DFT results

1. NNb2O5Y in P1, No. 1: DFT-HSE06 unit cell volume 438.8 Å³, number of formula units Z 4
2. BiSe2 in C2/m, No. 12: HSE06+D3 cell volume (24 atoms) 669.4 Å³, volume per atom 27.89 Å³
3. ordered TiGe0.5Si1.5 in C2, No. 5: DFT-PBE conventional cell volume 176.3 Å³, number of atoms in the cell 12
4. As3Cs2Ni4P in P4mm, No. 99: DFT-PBE cell volume V (10 atoms) 229.0 Å³
5. O4SZn in I-4, No. 82: DFT-PBEsol volume of the unit cell (12 atoms) 181.8 Å³
6. MoO7SbY in P21/c, No. 14: r2SCAN+rVV10 volume of the unit cell (80 atoms) 1002 Å³, volume per atom 12.53 Å³
7. As2Na2Pd in Cmcm, No. 63: DFT-r2SCAN cell volume (Z = 4) 456.0 Å³, volume per atom 22.80 Å³
8. CoNi2Pt in P4/mmm, No. 123: rSCAN unit cell volume (4 atoms) 48.12 Å³